Within r2SCAN + spin-orbit coupling, electron carriers in Zn$_2$(PO$_4$)(OH) (zinc hydroxide phosphate) [No. 2] is found to have a Seebeck coefficient at 600 K (doping 1e+18 per cm³) of -474 μV/K, a Seebeck coefficient at 600 K (doping 1e+19 per cm³) of -279 μV/K and a Seebeck coefficient at 600 K (doping 1e+20 per cm³) of -110 μV/K.

Sr4Sb2Se [I-42d] (temperature: 300, bands: hse06, carriers: electrons, doping: 19) was studied in r2SCAN's bands fitted to HSE06's (with spin-orbit coupling), where its band gap of the bands used, in HSE06 with spin-orbit coupling equals 1.57 eV.

Within r²SCAN, Al on Ge's site next to As on Ge's site in rutile GeO2 [P42/mnm] is found to have a binding energy (positive if they attract) (Al_Ge(-1) + As_Ge(+1) → Al_Ge–As_Ge(0)) of 0.45 eV.

the Cd$_2$SnGeAs$_4$(100) surface [No. 121] (film thickness 14.7 Å) was studied in r2SCAN+D3(BJ)-ATM, where its surface ionization energy equals 5.01 eV.

TiSn$_2$V$_2$S$_6$ [No. 12] was studied in r²SCAN, where its field gradient Vzz (V) equals -3.79 ×10²¹ V/m², its field gradient's asymmetry (V) equals 0.37, its quadrupole coupling size (V) equals 4.77 MHz and its highest NQR line (V) equals 1.01 MHz.

the LaCoZn$_2$(001) surface [No. 63] (Zn termination above LaCo) was studied in r²SCAN, where its tensile surface stress averaged over directions equals 0.7 N/m.

Within r²SCAN, MnFeCo2 [P4/mmm] is found to have a shear modulus of 119 GPa, a Young's modulus of 295 GPa, a Poisson ratio of 0.24, a density of 8.22 g/cm³, a hydrostatic bulk modulus of 190 GPa and a universal anisotropy index of 0.40.

Within r2SCANh, Sr$_2$NH (strontium nitride hydride) [No. 166] is found to have a calculated least direct gap of 2.72 eV, a calculated band gap with spin-orbit coupling of 2.72 eV, a density of 4.00 g/cm³ and an energy above competing phases of -33 meV/atom.